Simulation summary

## tetragonal Pd5Sn7 (No. 107)
GGA-PBEsol results
lowest optical phonon at the zone centre (negative if imaginary): 56.18 cm⁻¹